Computed values

tetragonal Mo2N(100)/tetragonal Ag2ZnSnS4(110) Schottky contact
functional: r²SCAN+rVV10 with HSE06 band edges
remark: this method failed a lab check: a barrier's change between two metals on one substrate
barrier height ΦBn: 0.0759 eV
barrier height ΦBp: 1.25 eV